When BaAg5 (P6/mmm) is calculated with MACE-MPA-0 (machine-learned potential), the unit-cell volume is 148.2 Å³ and the number of formula units Z is 1.

When CdI2-type germanium ditelluride is calculated with r2SCAN+rVV10, the unit-cell volume (Z = 1) is 81.50 Å³.

When CdTh6Te5 (P4/mmm, tetragonal) is calculated with r2SCAN+rVV10, the unit-cell volume (Z = 1) is 341.3 Å³.

We ran HSE on Ti5W4Al (P4/mmm, tetragonal) and found that its unit-cell volume (10 atoms) is 159.5 Å³.

We ran PBE+D3(BJ) on Sn2GeSi (P-4m2, tetragonal) and found that its unit-cell volume is 112.9 Å³, its number of atoms in the cell is 4 and its volume per atom is 28.23 Å³.

We ran r²SCAN on LaRuCrSi2 (I-4m2, tetragonal) and found that its unit-cell volume is 180.1 Å³ and its number of formula units Z is 2.

When CdZn3S3Se (P3m1, trigonal) is calculated with PET-OMAD-S (machine-learned potential), the unit-cell volume is 170.0 Å³ and the number of formula units Z is 1.

We ran GGA-PBEsol on HfAuIn (Cmcm) and found that its unit-cell volume is 252.0 Å³ and its number of atoms in the cell is 12.

When Sr3CaSe4 (Pm-3m) is calculated with BLYP, the unit-cell volume is 251.7 Å³, the number of atoms in the cell is 8 and the volume per atom is 31.47 Å³.

When Hf3Ti3N4 (R32, rhombohedral) is calculated with GGA-PBEsol, the unit-cell volume (hexagonal axes) is 367.6 Å³, the number of atoms in the cell is 30 and the volume per atom is 12.25 Å³.

We ran MACE-MPA-0 (machine-learned potential) on Cs2K3CuO2Te (P-4m2, tetragonal) and found that its unit-cell volume is 305.1 Å³ and its number of atoms in the cell is 9.

We ran PET-OMat-S (machine-learned potential) on PtAg (P6_3/mmc, hexagonal) and found that its unit-cell volume is 65.65 Å³ and its number of formula units Z is 2.

We ran r²SCAN on Nb5VPt2 (P-4m2) and found that its unit-cell volume is 134.5 Å³ and its number of atoms in the cell is 8.

When TiSeTe (P-6m2, hexagonal) is calculated with rev-vdW-DF2, the unit-cell volume (Z = 2) is 146.4 Å³ and the volume per atom is 24.40 Å³.

When BaCa2P2 (P-3m1, trigonal) is calculated with r2SCAN+rVV10, the unit-cell volume (Z = 1) is 152.7 Å³ and the volume per atom is 30.54 Å³.

When Cs3Rb3CaCl8 (R-3m, rhombohedral) is calculated with r2SCAN+rVV10, the unit-cell volume (hexagonal axes) is 1759 Å³, the number of atoms in the cell is 45 and the volume per atom is 39.09 Å³.

When (CO2)3(BCl3) (R3, rhombohedral) is calculated with r2SCAN+rVV10, the unit-cell volume (hexagonal axes) is 727.3 Å³, the number of formula units Z is 3 and the volume per atom is 18.65 Å³.

When manganese aluminum boride MAB phase is calculated with HSEsol, the unit-cell volume is 86.39 Å³ and the number of atoms in the cell is 10.

When CaC2-type barium peroxide is calculated with PET-MAD-S 1.6 (machine-learned potential), the unit-cell volume is 98.88 Å³ and the number of formula units Z is 2.

We ran GGA-PBEsol on WRuAg2 (Ama2, orthorhombic) and found that its unit-cell volume is 251.2 Å³, its number of atoms in the cell is 16 and its volume per atom is 15.70 Å³.

When AlTa4Se9 (P3m1, trigonal) is calculated with r2SCAN+D4, the unit-cell volume is 408.7 Å³ and the number of formula units Z is 1.

When Pb4PtS2Se3 (R3m, rhombohedral) is calculated with GGA-PBEsol, the unit-cell volume (hexagonal axes) is 739.3 Å³ and the number of formula units Z is 3.

When bismuth antimonate (P-4m2, tetragonal) is calculated with MACE-MPA-0 (machine-learned potential), the unit-cell volume (6 atoms) is 77.76 Å³.

When Ba2EuNiTa2O9 (I4/mmm, tetragonal) is calculated with r2SCAN+U, the unit-cell volume (60 atoms) is 796.2 Å³.